crystal & symmetry & theory & result \\
\hline
Mn3(TeO3)4 & P-1 & r2SCAN+U & cell volume V 255.7 Å³; number of atoms in the cell 19 \\
Ag2MgI4 & P-42m & PET-MAD-S 1.6 (machine-learned potential) & cell volume V (Z = 1) 265.0 Å³; volume per atom 37.85 Å³ \\
trirutile Cr2WO6 & - & r2SCANh & cell volume V (18 atoms) 185.2 Å³ \\
Hf2TiCo2Si3 & Cmcm & r²SCAN & cell volume V (32 atoms) 466.2 Å³; volume per atom 14.57 Å³ \\
LaYH6O6 & P-6 & GGA-PBEsol & cell volume V 127.4 Å³; number of formula units Z 1 \\
In2AlGa2P3S3 & Pmm2 & GGA-PBEsol & cell volume V (Z = 1) 251.6 Å³; volume per atom 22.88 Å³ \\
Mn6PtAl2 & P-62m & PET-OMat-S (machine-learned potential) & cell volume V (Z = 1) 119.5 Å³ \\
Mo3RuCN & C2 & HSE06 & cell volume V (12 atoms) 140.6 Å³ \\
SiGe & P21 & Tersoff (force field) & cell volume V 680.9 Å³; number of formula units Z 16 \\
GeSi3 & R3m & GGA-PBEsol & cell volume V (hexagonal axes) 249.2 Å³; number of formula units Z 3 \\
BaCuSF & P4/nmm & PET-OMat-S (machine-learned potential) & cell volume V (8 atoms) 155.7 Å³ \\
DyCu4In & F-43m & BEEF-vdW & cell volume V (Z = 4) 397.3 Å³ \\